compound  symmetry  experimental value  method  electronic dielectric permittivity εel (r2SCAN meta-GGA)
Li2MgSiO4  Pc  -  r2SCAN  2.58
sodium molybdate  Cmcm, orthorhombic  -  r2SCAN  2.66
scheelite-type hafnium silicate  -  HfSiO4 (phase not stated): electronic permittivity = 3.8  r2SCAN  4.02
Li2HgO2  I4/mmm, tetragonal  -  r2SCAN  3.40
In2TeCl6  Fm-3m, cubic  -  r2SCAN  4.57
actinium iodide  P63/m, hexagonal  -  r2SCAN  4.58
zircon-type lanthanum vanadate  -  -  r2SCAN  3.91
AgCdTeI  R3m, rhombohedral  -  r2SCAN  6.05